Simulation summary

r2SCAN+rVV10 predicts that La₃CuSiSe₇ (P6₃) has a Si–Se nearest-neighbor distance of 2.25 Å, a Cu–Se nearest-neighbor distance of 2.37 Å and a La–Se nearest-neighbor distance of 2.98 Å.
r2SCAN+U predicts that MnAsO₄ (Pnc2) has an As–O nearest-neighbor distance of 1.82 Å and a Mn–O nearest-neighbor distance of 1.92 Å.
r2SCAN gives Ba₂Mg₃In₂ (C2/m) a Mg–In nearest-neighbor distance of 3.00 Å and a Ba–In nearest-neighbor distance of 3.67 Å.
r2SCAN gives CaSnF₆ (P312) a Sn–F nearest-neighbor distance of 1.97 Å and a Ca–F nearest-neighbor distance of 2.26 Å.
r2SCAN gives Ag4SiSe4 (Cm) a Si–Se nearest-neighbor distance of 2.30 Å and an Ag–Se nearest-neighbor distance of 2.70 Å.
r2SCAN gives UTcNi₂ (P4/mmm) a nearest-neighbour spacing d(Ni–Ni) of 2.67 Å and a U–Tc nearest-neighbor distance of 2.67 Å.
r2SCAN+U predicts that Nb₃VO₈ (Cm) has a Nb–O nearest-neighbor distance of 1.78 Å and a V–O nearest-neighbor distance of 1.97 Å.
r2SCAN predicts that Pu₂HfH₆ (Immm) has a Hf–H nearest-neighbor distance of 2.05 Å and a Pu–H nearest-neighbor distance of 2.29 Å.